First-principles data

With r2SCAN+U, we obtain for lutetium bismuth molybdenum oxide (Lu₃BiMo₂O₁₂) in P2, #3 a share of the heat-carrying phonons' scattering that is by four-phonon collisions at 300 K by the Boltzmann equation in r2SCAN+U of 13.3 %. Calculations on manganese vanadium chloride (MnV₃Cl₈) in P3̄m1, #164 (temperature: 300) with r2SCAN+U+rVV10 yield a share of the heat-carrying phonons' scattering that is by four-phonon collisions at 300 K by the Boltzmann equation in r2SCAN+U of 10.0 % and a free path beyond which half of the heat is carried at 300 K by the Boltzmann equation in r2SCAN+U of 29.2 nm.